Ga3PAsSb in Cm; PET-OMat-S (machine-learned potential); volume of the conventional unit cell 296.0 Å³; number of formula units Z 2; volume per atom 24.66 Å³
YCuZn2O4 in P-3m1; DFT (r2SCAN); cell volume (Z = 1) 107.1 Å³
CdHg2ZnTe2S2 in Cm; MACE-MPA-0 (machine-learned potential); cell volume V 477.0 Å³; number of formula units Z 2
ordered SnTe0.8S0.2 in I4/mmm; r2SCAN+rVV10; unit cell volume 606.4 Å³; number of atoms in the cell 20